DFT results

With DD-RSH-CAM, we obtain for scandium phosphate (ScPO₄) (#63) a calculated min. direct gap of 7.898 eV. Calculations on DyCuSb₂ (#129) with r2SCAN yield a principal EFG component V_zz at the Cu site of 0.09 ×10²¹ V/m², an asymmetry parameter of the electric field gradient at Cu of 0.00, a magnitude of the Cu quadrupole coupling constant of 0.458 MHz and a highest Cu NQR frequency of 0.229 MHz. With r2SCAN, we obtain for Ba6In5 (Immm) an electronic DOS at the Fermi energy of 0.41 per eV per atom. With r2SCAN+rVV10, we obtain for Ag₂TiTe₃ (#12) a band gap pressure coefficient of -36.6 meV/GPa, a calculated band-gap deformation potential dE_g/d ln V of 1.51 eV, a calculated V(∂E_g^dir/∂V) of 0.85 eV and an inverse volume compressibility of 41.1 GPa. With r2SCAN, we obtain for CaZrIr₂ (#123) (-3% biaxial strain in the (001) plane) a cell volume per atom of 18.2 Å3/atom. With r2SCAN, we obtain for Ru₂NbSn (#139) an abs(m_spin) on Ru (SOC) of 0.55 μB. Calculations on HfTa₂N (#129) with WC yield a mean density of states in a window of roughly ±0.2 eV centred on E_F of 0.653 states/eV per atom. With r2SCAN+rVV10, we obtain for Pnnm Pd2B(110) on P21/m V2O5(001) (remark: this method failed a lab check: work of separation) a separation work of 0.94 J/m^2. With r2SCAN with HSE06 band edges, we obtain for a Pr substitutional on Ca (PrCa) in Ca₃HfZr₂N₆ (#12) (site 2a at 0 0 0) (remark: further charges may be stable; 4f levels left out) a (0/1+) thermodynamic transition level below the conduction band edge of 0.00 eV. Calculations on body-centered cubic Na(110) grown on face-centered cubic Pd(111), fit 3 with r2SCAN+rVV10 yield a separation work of 1.90 J/m^2, a smallest cross-interface atomic separation of 2.66 Å and an interfacial contact potential of -2.40 eV. With r2SCAN+U, we obtain for RaCe2VO5 (Immm) a mean Bader effective charge Q_B of Ra of 1.54 e, a mean Bader effective charge Q_B of Ce of 2.01 e, a mean Bader effective charge Q_B of V of 1.54 e and a mean Bader effective charge Q_B of O of -1.42 e. Calculations on an IrSr gate on HfO₂ with r2SCAN with HSE06 band edges (remark: a learned potential made the glass; doubtful) yield a barrier height Φ_Bp of 4.56 eV.